[HSE06] Pb2SBr2 (R-3m): calculated minimum direct energy gap = 2.177 eV
[r²SCAN] BeAs2 (C2/c): F_vib(50 K) = 54 meV/atom, F_vib(100 K) = 52 meV/atom, F_vib(200 K) = 39 meV/atom, F_vib(298 K) = 18 meV/atom, F_vib(600 K) = -84 meV/atom, F_vib(1000 K) = -276 meV/atom
[r²SCAN] SrMg3(CO3)4 (R32): F_vib(50 K) = 107 meV/atom, F_vib(100 K) = 106 meV/atom, F_vib(200 K) = 99 meV/atom, F_vib(298 K) = 86 meV/atom, F_vib(600 K) = 17 meV/atom, F_vib(1000 K) = -123 meV/atom
[EAM (force field)] Fe5Co2Pt (R3m): B_0 = 218 GPa
[r²SCAN] NbPd2Pt9 (P4/mmm): imaginary dielectric function ε_2 (interband only) at 3 eV = 16, imaginary dielectric function ε_2 (interband only) at 5 eV = 5.5
[optPBE-vdW] TaWMo2P4 (Amm2) (remark: doubtful: it includes the strain energy of another functional's geometry): ΔE_f = -0.6 eV per atom
[r2SCAN+rVV10] C18H12N4 (P-1): E above hull = 289 meV/atom, cohesive energy of the solid = 5.35 eV per atom, theoretical density = 1.33 g/cm^3
[r²SCAN] zinc diselenite (Pbcn), at 600 K: lattice thermal conductivity κ_L of an individual 100 nm crystallite along the a axis = 1.3 W/(m·K), intragrain lattice thermal conductivity along b for a grain size of 100 nm = 1.1 W/(m·K), phonon thermal conductivity in the c direction inside one 100 nm grain = 1.2 W/(m·K)
[r²SCAN] Cu3WO6 (Pa-3): F_vib(50 K) = 64 meV/atom, F_vib(100 K) = 62 meV/atom, F_vib(200 K) = 51 meV/atom, F_vib(298 K) = 33 meV/atom, F_vib(600 K) = -60 meV/atom, F_vib(1000 K) = -238 meV/atom
[HSE06] (001) In2BiTe surface (Cmcm), 15.3 Å film (remark: doubtful: it includes the strain energy of another functional's geometry): surface energy γ = 0.2 J m-2
[r²SCAN] Co5Ir4 (I4/mmm): reflectance at 450 nm = 66 %, reflectance at 550 nm = 69 %, reflectance at 633 nm = 72 %, reflectance at 650 nm = 72 %
[r2SCAN+rVV10] BP(111)B covered by 6H SiC(0001)A: work of interfacial separation = 5.60 J m-2, shortest interatomic distance across the interface = 1.83 Å, interface dipole potential = -1.12 eV
[r²SCAN] Zn3GaCr8S16 (R3m), at 600 K: cubic force at classical thermal amplitudes (% of harmonic) = 24, percentage contribution of four-phonon processes to the scattering of heat-carrying phonons = 8, percent of lattice heat conduction due to interband phonon tunneling = 6
[r²SCAN] ScIr6Ga5 (Cmmm): nearest-neighbour bond length d(Ir–Ga) = 2.58 Å, nearest-neighbour bond length d(Sc–Ir) = 2.69 Å
[r²SCAN] Co2ZnAl (Fm-3m): average Bader volume of Co = 14.7 Å^3, average Bader volume of Zn = 11.0 Å^3, average Bader volume of Al = 5.6 Å^3
[r2SCAN+rVV10] Nd2BiN (P4/nmm): α_s (opaque sample) = 62 %, T_vis of a 10 nm film = 36 %, width of the hyperbolic frequency range = 0.00 eV, average imaginary part of the interband relative permittivity (800–2500 nm) = 9.5